Simulation summary

Formula, Symmetry, Method, Result
rock-salt tin monoselenide, -, vdW-DF3-opt2, unit cell volume 218.0 Å³; number of atoms in the cell 8
Cs2SbI6, Fm-3m, r²SCAN, unit cell volume (36 atoms) 1649 Å³
Zr2Ta4Mo2Si3Ge, C2, PET-OMAD-S (machine-learned potential), unit cell volume (24 atoms) 390.7 Å³
TiO2 (titanium dioxide), P6222, GGA-PBEsol, unit cell volume (Z = 3) 177.4 Å³
CuPt-type InGaP2, -, PW91, unit cell volume (hexagonal axes) 284.7 Å³; number of formula units Z 3
Sr4BiTe2Br, I4/mmm, PET-OMat-S (machine-learned potential), unit cell volume 608.8 Å³; number of atoms in the cell 16
MgMnAu2, Fm-3m, r²SCAN, unit cell volume (16 atoms) 270.9 Å³
CdGePAs, Pc, HSE, unit cell volume 381.3 Å³; number of atoms in the cell 16
TiTcAl2, P4/mmm, GGA-PBEsol, unit cell volume (Z = 1) 58.68 Å³
TiIn, Pm-3m, PET-OMat-S (machine-learned potential), unit cell volume 38.65 Å³; number of atoms in the cell 2
HfZrMo, I4mm, r²SCAN, unit cell volume (6 atoms) 120.4 Å³
ordered CdSe0.5Te0.5, R3m, PBEsol+D3(BJ), unit cell volume (hexagonal axes) 356.8 Å³; number of atoms in the cell 12